DFT results

Within optB88-vdW, CaGeCl4 (space group P4/nmm) is found to have a cell volume V (12 atoms) of 293.6 Å³.